DFT results

- Ba₄HfRu₃O₁₂ in R3̄m, (101̄1) surface plane, terminated by a half layer of Hf, with Ba beneath, from the bulk band edges: DFT-HSE06 surface EA 3.1 eV
- NaSbS2 in C2/m: r2SCAN with spin–orbit coupling hole-band spin splitting 0.00 meV, linear spin-splitting coefficient for holes 0.00 eV Å, magnitude of the conduction-band spin splitting 0.00 meV, conduction-band spin-splitting coefficient α 0.00 eV Å
- Ba₂Hf₃O₈ in C2/m: DFT-HSE06 electronic dielectric constant 3.43, refractive index n 1.85, birefringence δ 0.105, electronic zero-frequency reflectivity R(0) 0.089, electronic dipole polarizability 22.8 Å³ per formula unit
- Al₆MoO₁₂ in R3̄, (101̄4) surface plane: DFT-r2SCAN surface energy 1.8 J/m²